DFT results

Hf6AgAs2 in P-62m; r2SCAN; energy above hull: 134 meV/atom; cohesive energy: 5.71 eV/atom; states at Fermi level: 0.63 per eV per atom; unenhanced Sommerfeld coefficient: 13.41 mJ/(mol K²); density: 12.46 g/cm³; formation energy with spin-orbit coupling: -0.513 eV/atom
Ba3Pd2Zn2 in Immm; r2SCAN; energy above hull: 43 meV/atom; cohesive energy: 2.92 eV/atom; states at Fermi level: 0.65 per eV per atom; unenhanced Sommerfeld coefficient: 10.71 mJ/(mol K²); density: 5.96 g/cm³
Ba3Zn9Al2 in Immm; r2SCAN; energy above hull: 96 meV/atom; cohesive energy: 2.07 eV/atom; states at Fermi level: 0.41 per eV per atom; unenhanced Sommerfeld coefficient: 13.4 mJ/(mol K²); density: 5.46 g/cm³
Th3P4-type La3Se4; r²SCAN+rVV10; energy above hull: 6 meV/atom; cohesive energy: 5.68 eV/atom; states at Fermi level: 0.94 per eV per atom; unenhanced Sommerfeld coefficient: 15.47 mJ/(mol K²); density: 6.55 g/cm³
Ti7TaN8 in Fm-3m; r2SCAN; energy above hull: 30 meV/atom; cohesive energy: 6.78 eV/atom; states at Fermi level: 0.39 per eV per atom; unenhanced Sommerfeld coefficient: 14.9 mJ/(mol K²); density: 6.76 g/cm³; formation energy with spin-orbit coupling: -1.839 eV/atom
Sc3P2Se in P-3m1; r2SCAN; energy above hull: 9 meV/atom; cohesive energy: 5.38 eV/atom; states at Fermi level: 0.24 per eV per atom; unenhanced Sommerfeld coefficient: 3.42 mJ/(mol K²); density: 3.95 g/cm³
Hf3Ir2In3 in P-62m; r2SCAN; energy above hull: 0.0 meV/atom; cohesive energy: 5.76 eV/atom; states at Fermi level: 0.30 per eV per atom; unenhanced Sommerfeld coefficient: 5.60 mJ/(mol K²); density: 13.32 g/cm³; formation energy with spin-orbit coupling: -0.693 eV/atom
Pt5CdSb in P4/mmm; r2SCAN; energy above hull: 0.0 meV/atom; cohesive energy: 4.89 eV/atom; states at Fermi level: 0.37 per eV per atom; unenhanced Sommerfeld coefficient: 6.02 mJ/(mol K²); density: 16.46 g/cm³; formation energy with spin-orbit coupling: -0.270 eV/atom